DFT results

Mn2NiMoO6 in R3 by DFT-PBEsol (remark: doubtful) -> cell volume V (hexagonal axes, Z = 3) 293.7 Å³, volume per atom 9.791 Å³